First-principles data

Within r²SCAN+rVV10, PaIn3 (Pm-3m) is found to have a net moment of 0.00 μB/formula unit. Within r2SCAN, Sc₅Si₂As (I4/mcm, no. 140) is found to have a net moment of 2.35 μB/formula unit. HfGa₂O₃ (Cmcm, no. 63) was studied in r2SCAN, where its net moment equals 0.00 μB/formula unit. Within r2SCAN, OsIn₂Ba₃O₉ (Immm, no. 71) is found to have a net moment of 2.00 μB/formula unit. Sb₂TeS₂ (R3m, no. 160) was studied in r²SCAN+rVV10, where its net moment equals 0.00 μB/formula unit. Within r2SCAN, Pt2FeGa (I4/mmm) is found to have a net moment of 3.5 μB/formula unit. Within r²SCAN+rVV10, WTaCsN₄ (P6₃, no. 173) is found to have a net moment of 0.00 μB/formula unit. Ni3Co4Al (P4/mmm) was studied in MS0 (remark: another spin order may be lower), where its net moment equals 8.45 μB/formula unit. Within r2SCAN, Sr₇BaSi₄O₁₆ (P1, no. 1) is found to have a net moment of 0.00 μB/formula unit. Within r2SCAN, RbPCrO₄ (Pna2₁, no. 33) is found to have a net moment of 0.00 μB/formula unit. Within r2SCAN, K₃BN₂ (R3̄c, no. 167) is found to have a net moment of 0.00 μB/formula unit. NiAg₃Br₈ (C2/m, no. 12) was studied in r²SCAN+U+rVV10, where its net moment equals 0.00 μB/formula unit. AgZnGaTe3 (C2221) was studied in r2SCAN, where its net moment equals 0.00 μB/formula unit. beta-selenium(IV) oxide was studied in HSE06+D3, where its net moment equals 0.00 μB/formula unit. TiNiSi-type OsNbSi was studied in PBE, where its net moment equals 0.00 μB/formula unit. Within r2SCAN, Sc2HfC2O (P-3m1) is found to have a net moment of 0.00 μB/formula unit.